Simulation summary

With DFT-r2SCAN, we obtain for InGaS2 (I4/mcm, No. 140) a unit cell volume of 366.6 Å³ and a number of formula units Z of 4. Calculations on Ba2ZnBi2 (Ibam, No. 72) with PET-OMAD-S (machine-learned potential) yield a unit cell volume of 731.2 Å³ and a number of formula units Z of 4. Calculations on BiCuF6 (P-31c, No. 163) with DFT-r2SCAN yield a unit cell volume (16 atoms) of 226.7 Å³ and a volume per atom of 14.17 Å³. With sX-LDA, we obtain for AlAs (P4_2/mnm, No. 136) a unit cell volume of 183.3 Å³, a number of atoms in the cell of 8 and a volume per atom of 22.91 Å³. Calculations on Ba2Ni2O5 (P3m1, No. 156) with r2SCAN+U yield a unit cell volume of 274.5 Å³, a number of formula units Z of 2 and a volume per atom of 15.25 Å³. With optB88-vdW, we obtain for ZrAg5Ga (P4/mmm, No. 123) a unit cell volume of 136.1 Å³ and a number of atoms in the cell of 7. With HSEsol, we obtain for hcp Tm (P63/mmc) a unit cell volume of 60.04 Å³ and a number of atoms in the cell of 2. Calculations on Sc3Ga2N5 (I-4m2) with DFT-r2SCAN yield a unit cell volume of 265.1 Å³ and a number of formula units Z of 2. Calculations on W3Ta7 (C2/m, No. 12) with PET-MAD-S 1.6 (machine-learned potential) yield a unit cell volume of 346.2 Å³ and a number of atoms in the cell of 20. With PBE+D3(BJ), we obtain for Cd3SeTe2 (P3m1, No. 156) a unit cell volume (6 atoms) of 195.3 Å³. Calculations on SrCuTeF (P4/nmm, No. 129) with r2SCAN+D3(BJ) yield a unit cell volume of 162.4 Å³, a number of formula units Z of 2 and a volume per atom of 20.31 Å³. With DFT-r2SCAN, we obtain for Y2Sc4AsS5 (P1, No. 1) a unit cell volume of 232.9 Å³ and a number of atoms in the cell of 12.